First-principles data

Calculations on monoclinic Hf$_3$TiRh$_4$Si$_4$ (Pm) with r2SCAN yield a unit cell volume (12 atoms) of 183.8 Å³.
With r2SCANh, we obtain for K4Ge(P2S6)2 (C2/c) a unit-cell volume of 2250 Å³ and a number of formula units Z of 4.
Calculations on monoclinic HfSn$_2$PtSe$_8$ (C2/m) with MACE-MPA-0 (machine-learned potential) yield a unit cell volume of 645.7 Å³ and a number of formula units Z of 2.
Calculations on cubic perovskite strontium metasilicate with PBEsol yield a unit cell volume of 48.94 Å³ and a number of atoms in the cell of 5.